Computed values

Ra6Po5 in C2/m | r²SCAN+rVV10 | mean Bader effective charge Q_B of Ra: 1.29 e | mean Bader effective charge Q_B of Po: -1.44 e
ZrIr2Zn in P4/mmm | r2SCAN | electric field gradient (EFG) V_zz at zirconium nuclei: -3.17 ×10²¹ V/m² | EFG asymmetry (Zr): 0.00 | absolute value of eQV_zz/h at the zirconium nucleus: 13.5 MHz | highest nuclear quadrupole resonance frequency of zirconium: 4.05 MHz | electric field gradient (EFG) V_zz at zinc nuclei: -0.20 ×10²¹ V/m² | EFG asymmetry (Zn): 0.00
NaAlSn5 in P1, temperature: 900, bands: hse06, carriers: holes, doping: 19 | strained cells' levels (r²SCAN, without spin-orbit coupling) | deformation potential constant for holes: 1.7 eV
Mg2AuAg in P4/mmm, neutral N interstitial, 32-atom cell | HSE12s | DOS near E_F (about ±0.4 eV): 0.255 states/eV per atom
SnO in Pmn2_1 | r²SCAN+rVV10 shifted to the HSE06 gap | n_∞: 2.48 | high-frequency dielectric constant ε_∞: 6.15 | real part of the complex refractive index at 589 nm: 2.73 | Δn(λ → ∞): 0.285 | birefringence Δn at 589 nm: 0.438 | E_onset (direct absorption, α = 1/μm): 2.77 eV [experiment: SnO (P4/nmm): refractive index = 2.78 (at 589 nm)]
amorphous LaAlO3, Ge on Al's site, mean over sites | HSE06 (remark: this method failed its lab check; a learned potential made the glass) | U_eff (q = 0): -1.65 eV
RbNa3Ag2Bi2 in Pm | HSE06 | calculated band gap: 0.7 eV
Ca2TaPt4Ga3 in P-4m2 | r2SCAN | calculated electronic band gap E_g with SOC included: 0.00 eV
WMo2Se4S2 in P3m1 | r²SCAN+rVV10 | electron occupation of the 5d subshell per tungsten atom: 4.9 | W 5d-band center vs. VBM (occupied states): -3.93 eV | electron occupation of the 4d subshell per molybdenum atom: 5.2 | Mo 4d-band center vs. VBM (occupied states): -2.89 eV | electron occupation of the 4p subshell per selenium atom: 4.2 | Se 4p-band center vs. VBM (occupied states): -3.41 eV
MgWRu2 in Fm-3m | r2SCAN | G: 127 GPa | Young's modulus (Y): 326 GPa
Sc2Pt5Ga in Pbam | r2SCAN | electric field gradient (EFG) V_zz at scandium nuclei: -1.27 ×10²¹ V/m² | EFG asymmetry (Sc): 0.02 | absolute value of eQV_zz/h at the scandium nucleus: 6.74 MHz | highest nuclear quadrupole resonance frequency of scandium: 1.45 MHz | electric field gradient (EFG) V_zz at gallium nuclei: -3.88 ×10²¹ V/m² | EFG asymmetry (Ga): 0.90
Pt4Cu7 in P1 | r2SCAN | D(E_F) with spin-orbit interaction: 0.42 per eV per atom | cohesive energy including spin-orbit coupling: 4.47 eV/atom
Nb14WIr in Cmmm | r2SCAN | ρλ product along the least favorable axis: 10.2 ×10⁻¹⁶ Ω m²
Hf2CrCo3 in R-3m | r2SCAN | hafnium site moment: -0.29 μ_B | chromium site moment: 2.22 μ_B | cobalt site moment: 1.41 μ_B
Mg2HfSnO6 in R3 | r2SCAN | E above hull: 26 meV atom⁻¹ | cohesive energy: 5.88 eV/atom | density ρ: 6.52 g/cm^3 | formation energy per atom including spin-orbit coupling: -2.869 eV/atom
Ca2Al2SiO7 in P-421m | r²SCAN shifted to the HSE06 gap | n_∞: 1.66 | high-frequency dielectric constant ε_∞: 2.75 | real part of the complex refractive index at 589 nm: 1.67 | Δn(λ → ∞): 0.007 | birefringence Δn at 589 nm: 0.008 | Abbe number: 61 [experiment: refractive index = 1.669 (gehlenite, at 589 nm), size of the birefringence = 0.011 (gehlenite, at 589 nm, approximate value)]